DFT-HSE06 predicts that a N-on-O substitution neighboring a Mg-on-Hf substitution in baddeleyite-type HfO2 has a net spin moment (charge +2) of 1 μB, a net spin moment (charge +1) of 0 μB, a net spin moment (charge 0) of 1 μB and a net spin moment (charge -3) of 0 μB.
DFT-HSE06 gives a vanadium-on-Si substitution neighboring a Si-on-C antisite defect in 4H-SiC a net spin moment (charge +3) of 0 μB, a net spin moment (charge +2) of 1 μB, a net spin moment (charge +1) of 0 μB, a net spin moment (charge 0) of 1 μB and a net spin moment (charge -1) of 2 μB.
DFT-HSE06 predicts that an interstitial O atom neighboring a P-on-Ge substitution in zinc-blende Si0.5Ge0.5 (alloy in an ordered configuration) has a net spin moment (charge +1) of 0 μB and a net spin moment (charge -1) of 0 μB.